* CsGeBr2F in Cm: r²SCAN+rVV10 electron occupation of the 5p subshell per cesium atom 6.0, VBM-referenced center of mass of the occupied Cs 5p partial DOS -8.14 eV, electron occupation of the 4s subshell per germanium atom 1.8, VBM-referenced center of mass of the occupied Ge 4s partial DOS -6.06 eV, electron occupation of the 4p subshell per germanium atom 1.3, VBM-referenced center of mass of the occupied Ge 4p partial DOS -3.92 eV